ZnInAsSe (R3m, #160) | r²SCAN+SOC (remark: The undoped crystal's own electrons and holes change the coefficient by 10 μV/K or more up to 10¹⁹ per cm³ at 900 K, and the second set's often at heavier doping and lower temperature too. Those values hang on the gap, and on giving electrons and holes the same relaxation time. r2SCAN usually makes a gap too narrow. HSE06 gives these bands a gap of 0.90 eV) | intrinsic electrical conductivity in the a direction divided by the relaxation time at room temperature 2.4e-05 ×10¹⁸ per Ω m s | intrinsic electrical conductivity in the a direction divided by the relaxation time at 600 K 0.014 ×10¹⁸ per Ω m s | intrinsic electrical conductivity in the a direction divided by the relaxation time at 900 K 0.15 ×10¹⁸ per Ω m s | c-axis electrical conductivity per relaxation time σ/τ of the undoped material at room temperature 1.4e-05 ×10¹⁸ per Ω m s | c-axis electrical conductivity per relaxation time σ/τ of the undoped material at 600 K 0.0092 ×10¹⁸ per Ω m s | c-axis electrical conductivity per relaxation time σ/τ of the undoped material at 900 K 0.11 ×10¹⁸ per Ω m s
CeRu2B2 (Fddd, #70) | r²SCAN | cerium 5d density of states at the Fermi energy per eV per cerium atom 0.39 | cerium 4f density of states at the Fermi energy per eV per cerium atom 2.55 | ruthenium 4d density of states at the Fermi energy per eV per ruthenium atom 0.40 | boron 2p density of states at the Fermi energy per eV per boron atom 0.14
monoclinic zirconia, C substituting for Zr | HSE06 | transition level ε(1+/2+) measured from the VBM 0.71 eV | transition level ε(1+/2+) measured down from the CBM 4.54 eV | transition level ε(0/1+) measured from the VBM 0.80 eV | transition level ε(0/1+) measured down from the CBM 4.46 eV
Mg2ZnMoN4 (I-42m), at 600 K | r²SCAN | phonon frequency below which 50% of the heat is carried for a grain size of 100 nm 96 cm-1 | phonon frequency below which 90% of the heat is carried for a grain size of 100 nm 249 cm-1